DFT results

formula; space group; theory; result
orthorhombic Al2CuY; Cmcm, no. 63; r²SCAN; "elastic constant C11 114 GPa; elastic constant C12 86.1 GPa; elastic constant C13 50.2 GPa; elastic constant C22 125 GPa; elastic constant C23 62.2 GPa; elastic constant C33 179 GPa"
Sc2FeRh9; P4/mmm; r²SCAN; "elastic constant C11 299 GPa; elastic constant C12 174 GPa; elastic constant C13 174 GPa; elastic constant C33 300 GPa; elastic constant C44 138 GPa; elastic constant C66 139 GPa"
V4S9Br4; P4/nmm; r2SCAN+rVV10; "elastic constant C11 32.3 GPa; elastic constant C12 11.3 GPa; elastic constant C13 10.4 GPa; elastic constant C33 25.8 GPa; elastic constant C44 3.9 GPa; elastic constant C66 29.3 GPa"